* amorphous HfO2, Li on Hf's site: HSE06 (remark: this method missed its lab check; a learned potential made the glass; only 3 of 6 sites gave a value) standard deviation over sites of the vertical level above valence band (charge -3 to -2) 0.18 eV
* KLiCe2Se4 (No. 63): r²SCAN+rVV10 quadrupole coupling size (Li) 0.053 MHz, highest NQR line (Li) 0.027 MHz
* LiNbO3-type ZnGeO3 (No. 161): r2SCAN powder d 0.78 pm/V, largest d with pump and harmonic polarised alike 1.10 pm/V, Miller ratio 0.022 pm/V
* Ba6Cu11F34 (P-1): HSE06 calculated least direct gap 4.63 eV
* SrCu11 (No. 141): r2SCAN width of hyperbolic range 0.00 eV, mean interband ε2 from 800 to 2500 nm 45
* MgAlSi (No. 62), (1 0 1) slab, MgSi termination above Mg: r2SCAN outer atoms move out from slab middle (Si) -0.02 Å, outer atoms move out from slab middle (Mg) -0.07 Å
* Ca4CuIn (No. 15): r2SCAN mean Bader basin volume (Ca) 19.0 Å³, mean Bader basin volume (Cu) 39.6 Å³, mean Bader basin volume (In) 68.6 Å³
* goosecreekite (CaAl2Si6O16·5H2O): r2SCAN energy above hull 6 meV/atom, cohesive energy 5.36 eV/atom, density 2.22 g/cm³; vs lab value: density 2.21 g/cm³ (goosecreekite)
* Ba3ZrCr2O9 (No. 164): r2SCAN density of states within about 0.4 eV of the Fermi level 0.355 states/eV per atom, spin polarisation near the Fermi level 99.96 %, largest spin moment on one atom 1.891 μB
* TiMo3 (No. 225): r2SCAN bulk modulus 230 GPa
* CsCa(CO3)F (No. 189): r2SCAN calculated band gap 5.2 eV
* Ba6Bi2SbAs (No. 14): r²SCAN+rVV10 field gradient Vzz (Bi) -14.8 ×10²¹ V/m², field gradient's asymmetry (Bi) 0.54, quadrupole coupling size (Bi) 151 MHz, highest NQR line (Bi) 24.6 MHz, field gradient Vzz (Sb) 8.06 ×10²¹ V/m², field gradient's asymmetry (Sb) 0.37